With r²SCAN, we obtain for CrVO4-type InPO4 (space group Cmcm) a mean on-site force constant Φ$_{ii}$ of In of 264 N/m, a mean on-site force constant Φ$_{ii}$ of P of 1005 N/m and a mean on-site force constant Φ$_{ii}$ of O of 348 N/m.